## Mn$_{2}$HfP$_{2}$ (I4/mmm)
WC results
mean density of states in a window of roughly ±0.2 eV centred on E$_{F}$: 0.685 states/eV per atom

## TiGeO$_{4}$ (I4$_{1}$md)
DFT-HSE06 results
calculated energy gap: 3.2 eV